DFT results

1. tetragonal YPa3N4 (yttrium protactinium nitride) (space group P4/nmm): r2SCAN total spin moment 0.00 μB per formula unit
2. orthorhombic CaSiO3 (space group Cmcm): r2SCAN net moment per formula unit 0.00 μB
3. Fe12Co3Ni (space group Pm-3m): LDA (remark: another spin order may be lower) total spin moment per formula unit 33.89 μB
4. tetragonal LaPd5Te2 (lanthanum palladium telluride) (space group I4/mmm): r2SCAN magnetic moment 0.00 μB per formula unit
5. tetragonal Ba3CrO5 (barium chromium oxide) (space group P4/mbm): r²SCAN+U magnetic moment 0.00 μB/formula unit
6. Mn2MoO5 (space group C2/m): r²SCAN+U total spin moment 0.00 μB/formula unit
7. monoclinic Mo6FeNi3N2 (molybdenum iron nickel nitride) (space group P2_1): r2SCAN net magnetic moment 2.66 μB per formula unit
8. monoclinic Na3VP2O8 (space group C2/c): r2SCAN (remark: another spin order may be lower) net moment per formula unit 2.00 μB
9. YbCo2O4 (space group P2/m): HSE06 (remark: 4f moments left out) magnetic moment 0.00 μB per formula unit
10. CdCoNiIn (space group F-43m): r2SCAN (remark: not the ground state) total magnetic moment per formula unit 1.53 μB
11. Cr6Al2GaC3 (space group C2/m): r2SCAN (remark: another spin order may be lower) net moment 5.09 μB/formula unit
12. Na4Mn5O12 (space group P-3): PBE+U (remark: another spin order may be lower) magnetic moment 14.99 μB per formula unit
13. tetragonal intermetallic Li3Mo2Al5 (space group P4/mmm): PBE total magnetic moment 0.00 μB per formula unit
14. trigonal AlP (aluminum phosphide) (space group P-3m1): r²SCAN+rVV10 net moment 0.00 μB/formula unit
15. orthorhombic La2Fe5Si4 (lanthanum iron silicide) (space group Fmmm): r2SCAN net magnetic moment 2.36 μB per formula unit
16. tetragonal SrN2 (strontium nitride) (space group I4/mmm): HSE06 net magnetic moment 0.00 μB per formula unit